First-principles data

Compound & Space group & System & Functional & Remark & Result \\
\hline
CsRuCl6 & R-3m & - & r2SCAN+rVV10 & - & unsigned quadrupole coupling constant (QCC) of Ru 9.48 MHz; frequency of the uppermost Ru NQR line 2.84 MHz; principal component of the electric field gradient at the chlorine site 19.1 ×10²¹ V/m²; asymmetry parameter of the electric field gradient at Cl 0.03; unsigned quadrupole coupling constant (QCC) of Cl 37.7 MHz; frequency of the uppermost Cl NQR line 18.8 MHz \\
RhMn$_{8}$ & I4/mmm & - & DFT-r2SCAN & - & bulk modulus 92 GPa \\
Sc2Zr8O19 & P-4m2 & - & DFT-r2SCAN & signs depend on the cell's orientation & piezoelectric coefficient d$_{15}$ -19.1 pC/N; piezoelectric coefficient d$_{31}$ 0.2 pC/N \\
In$_{2}$CaS$_{4}$ & Cccm & conduction electrons & r2SCAN+SOC & - & highest power factor normalised by the relaxation time at 300 K 16 ×10¹⁰ W/(m K² s); highest power factor normalised by the relaxation time at 600 K 32 ×10¹⁰ W/(m K² s); highest power factor normalised by the relaxation time at 900 K 42 ×10¹⁰ W/(m K² s) \\
MnAlCl6 & C2 & - & DFT-HSE06 & - & magnitude of the largest Mn magnetic moment within atomic spheres 3.74 μ_B \\
Nb$_{5}$Ba$_{2}$O$_{9}$ & P4/mmm & +0.75% biaxial strain in the (100) plane & DFT-PBEsol & - & calculated band gap E$_{g}$ 0.00 eV \\
BaSe$_{2}$ & C2/c & at 300 K & r2SCAN+rVV10 & - & phonon thermal conductivity along the a axis 1.5 W/(m·K); lattice thermal conductivity along [010] 1.7 W/(m·K); κ$_{lat}$ (c axis) 1.9 W/(m·K) \\
η-Co$_{3}$Mo$_{3}$C & - & - & DFT-r2SCAN & - & minimum Mo–C interatomic distance 2.11 Å; distance between nearest cobalt atoms 2.37 Å \\
delafossite CrPdO$_{2}$ & - & (01-12) surface plane, O termination above PdCr & DFT-r2SCAN & - & magnetization integrated within the sphere around each topmost Cr atom 2.26 μ_B \\
SrCoF6 & R-3 & - & r2SCAN+U & - & E$_{hull}$ 38 meV/atom; crystallographic density D$_{x}$ 3.95 g/cm^3 \\
Ga$_{4}$Ni$_{4}$Y$_{3}$ & I-43m & - & DFT-r2SCAN & - & unscreened Drude plasma energy 2.93 eV; energy of the lowest-lying plasmon 13.98 eV; −ε′/ε″ (633 nm) 0.15; solar absorptance of an opaque sample 46 %; VLT (10 nm film) 29 %; mean interband ε″ (800–2500 nm) 34 \\
InAlAsSb & Pmm2 & +1.2% uniaxial strain along [010] & MACE-MPA-0 (machine-learned potential) & - & lowest Γ-point phonon frequency excluding acoustic modes (imaginary reported as negative) 39.29 cm^-1 \\
V₃AgCu & I4mm, No. 107 & - & DFT-PBEsol & - & ρλ figure of merit for basal-plane transport 9.034 10⁻¹⁶ Ω m²; out-of-plane (c-axis) ρλ product 13.22 10⁻¹⁶ Ω m²; VRH Poisson's ratio 0.342; longitudinal sound velocity v$_{l}$ (polycrystalline) 5.657 km s⁻¹; transverse sound velocity v$_{t}$ of the polycrystalline aggregate 2.770 km s⁻¹; Debye temperature derived from elastic moduli 390.2 K \\
SnInNi & Ima2 & - & DFT-PBEsol & - & lowest Γ-point phonon frequency excluding acoustic modes (imaginary reported as negative) 95.98 cm^-1 \\
Zn$_{6}$Nb$_{2}$Ti & P6/mmm & - & DFT-r2SCAN & - & modulus of elasticity in shear 94.2 GPa; Young's modulus (Y) 230 GPa; Poisson's ratio 0.22; crystallographic density D$_{x}$ 7.63 g/cm^3; bulk modulus 137 GPa; universal anisotropic index 0.02 \\
CoGeMo$_{2}$Se$_{6}$ & P-3m1 & - & r2SCAN+rVV10 & - & volume per atom 20.1 Å^3/atom \\